Simulation summary

Crystal, Space group, System, Functional, Remark, Magnetic moment [Bohr magnetons per atom]
Li₃Mn₃Sb₂, Cm, -, r²SCAN, -, 0.00
CaTi2O4-type magnesium chromite, -, -, r2SCAN+rVV10, in its own antiferromagnetic order, 0.00
RbCoCl3, P63/mmc, -, r2SCAN+U+rVV10, -, 0.00
RbCoTiTe₃, P2₁/m, -, r2SCAN+rVV10, -, 0.00
Sc₃MgZr₂, P4/mmm, -, r²SCAN, -, 0.00
CuCd2As2O8, P-1, -, PBEsol+SOC, -, 0.08
Cs₃CdMn₂Cl₉, P3̄m1, -, r2SCAN+U+rVV10, -, 0.00
Y₄Zr₃Nb₄C₈, C2/m, -, r²SCAN, the magnetic order is undecided, 0.09
VPt7, I4/mmm, -, r²SCAN, -, 0.15
Cu₂Cr₃TaS₈, R3̄m, -, PBEsol+SOC, not the ground state, 0.63
MgNiN, P4/mmm, -, sX-LDA, doubtful, 0.35
Ti2Co6B, Fm-3m, -, r²SCAN, -, 0.33
Ca₂LaZn, Cmcm, -, r2SCAN+rVV10, the magnetic order is undecided, 0.12
Ta24W7Bi, Fm-3m, -, r²SCAN, -, 0.00
CuCrO₂ (cuprous chromite), P6₃/mmc, -, PBEsol, -, 0.75
Ta₄CrFe₃, I4/mmm, "ordered, space group I4/mmm, 42% unlike pairs", MS1, -, 0.24
ScMnC, C2/m, -, r²SCAN, -, 0.00
orthorhombic barium metaniobate, C222₁, -, r2SCANh, -, 0.00
TaNi₄Pd, F4̄3m, -, r²SCAN, -, 0.12
BaYGe, Pnma, -, r²SCAN, -, 0.31
Y₄RuAs₃, Pm3̄m, -, r²SCAN, -, 0.12
Sc2Re3Al, P63/mmc, -, r²SCAN, -, 0.00
SrCuMnGe₂, I4̄m2, +3% [001] uniaxial strain, HSE06, -, 0.85
SrMo(BO₃)₂, R3̄, -, r2SCAN+U, -, 0.20
SrRh₂Ge₄, Pnma, -, r²SCAN, -, 0.00
LaSi (lanthanum monosilicide), Cmcm, -, r²SCAN, -, 0.00
CaCe₂O₄, Fd3̄m, -, HSE06, -, 0.29
La₄AuGe₃, Pmm2, -, r²SCAN, -, 0.07
SmAsSe, P4/nmm, "-3.6% equibiaxial strain in (001), other strain components zero", PBEsol, -, 1.69
Nb₄BeC₂, Cmcm, -, r²SCAN, -, 0.00
Gd₃InS₆, Pnnm, -, r²SCAN, -, 0.00
NiPd₂Zn, Fm3̄m, -, r2SCAN+SOC, -, 0.21